Computed values

[r2SCAN] HfTiCr4 (Pmma): density of states within about 0.4 eV of the Fermi level = 0.625 states/eV per atom
[r2SCAN+rVV10] AgCu2Cl4 (P-42m), neutral vacancy on the silver sublattice, 28-site supercell: density of states within about 0.4 eV of the Fermi level = 0.676 states/eV per atom, spin polarisation near the Fermi level = -62.53 %, net spin moment of the cell = 4.986 μB, largest spin moment on one atom = 0.404 μB
[r2SCAN] MnCo3Al2 (P4/mmm), Ge substituting for Al, 1 in 8: density of states within about 0.4 eV of the Fermi level = 0.497 states/eV per atom, spin polarisation near the Fermi level = 24.25 %, net spin moment of the cell = 19.29 μB, largest spin moment on one atom = 3.289 μB
[r2SCAN] Nb2NiAl3 (P6_3/mmc): density of states within about 0.4 eV of the Fermi level = 0.460 states/eV per atom
[PBEsol] CrTiN2 (Pm), on the lattice of CrWN2: density of states within about 0.4 eV of the Fermi level = 0.542 states/eV per atom, largest spin moment on one atom = 1.988 μB
[r2SCAN] Mg5Rh2Pt (Pbam), cobalt on the platinum site, substituted fraction x = 1/4: density of states within about 0.4 eV of the Fermi level = 0.383 states/eV per atom
[HSE06+D3(BJ)] MoW3Te8 (P-1): density of states within about 0.4 eV of the Fermi level = 0.156 states/eV per atom
[r2SCAN] Hf4Nb2Al3C3 (C2/c), zinc on the aluminum site (site 2 of 2), substituted fraction x = 1/6: density of states within about 0.4 eV of the Fermi level = 0.346 states/eV per atom
[PBEsol] Fe3Sn (P63/mmc), Zn substituting for Sn, 1 in 6: density of states within about 0.4 eV of the Fermi level = 0.727 states/eV per atom, spin polarisation near the Fermi level = -23.21 %, net spin moment of the cell = 39.1 μB, largest spin moment on one atom = 2.258 μB
[MS-PBEl] Rb2LiVF6 (Fm-3m) (remark: doubtful: the average over energy may be far from the value at the Fermi level itself, and can even change the other way): density of states within about 0.4 eV of the Fermi level = 0.418 states/eV per atom
[r2SCAN] La2Co3CuAs4 (P-4m2), aluminum on the arsenic site (site 2 of 3), 5% Al substitution: density of states within about 0.4 eV of the Fermi level = 0.432 states/eV per atom, spin polarisation near the Fermi level = -5.74 %, net spin moment of the cell = 6.733 μB, largest spin moment on one atom = 1.675 μB
[HSE12s] V3CoIr2 (C2/m): density of states within about 0.4 eV of the Fermi level = 0.652 states/eV per atom, highest zone-centre vibration of the computed cell = 285.6 cm⁻¹
[WC] SrCrNiP2 (F222): density of states within about 0.4 eV of the Fermi level = 0.648 states/eV per atom
[OFR2] Mg3Rh3Ge (R-3m), indium on the magnesium site, substituted fraction x = 1/12: density of states within about 0.4 eV of the Fermi level = 0.280 states/eV per atom
[EV93] ordered Hf0.2Ti0.8C (C2/m), neutral vacancy on the titanium sublattice (site 1 of 2), 30-site supercell: density of states within about 0.4 eV of the Fermi level = 0.279 states/eV per atom
[SOGGA11] ordered Zr0.5Ti0.5Zn2 (F-43m), nickel on the zinc site, substituted fraction x = 1/16: density of states within about 0.4 eV of the Fermi level = 0.805 states/eV per atom, spin polarisation near the Fermi level = -3.14 %, largest spin moment on one atom = 1.018 μB